Computed values

[r2SCAN+U] Mg₂MnVO₄ [Pmma, No. 51]: volume of the conventional unit cell = 158.7 Å³, number of atoms in the cell = 16, volume per atom = 9.920 Å³
[hybrid DFT (HSE06)] ZrPdNiSn [F4̄3m, No. 216]: conventional cell volume = 266.4 Å³, number of formula units Z = 4
[DFT (PBEsol)] ZnCrF₆ [R3̄, No. 148]: unit-cell volume (hexagonal axes) = 288.7 Å³, number of atoms in the cell = 24
[DFT (r2SCAN)] Sr₁₁Cd₆Sb₁₂ [C2/m, No. 12]: cell volume = 1904 Å³, number of atoms in the cell = 58
[DFT (r2SCAN)] YPtGe [I41md]: cell volume V (Z = 4) = 250.3 Å³
[SevenNet-0 (machine-learned potential)] In₆Sb₂AsP₃ [P31m, No. 157]: unit cell volume = 362.0 Å³, number of atoms in the cell = 12
[MACE-MPA-0 (machine-learned potential)] SiWN₂ [P3m1, No. 156]: unit cell volume = 41.52 Å³, number of atoms in the cell = 4, volume per atom = 10.38 Å³
[DFT (r2SCAN)] Cr2GaGe [I4/mcm]: unit-cell volume (32 atoms) = 489.0 Å³